Calculated properties

potassium titanium oxide K$_2$TiO$_3$ (space group Cmcm, #63)
functional: derived from HSE06, and from the study of self-trapping (r²SCAN, with the carrier's self-interaction removed), with any spin-orbit correction
computed band gap (including any spin-orbit correction) minus the self-trapped electron level depth: 3.69 eV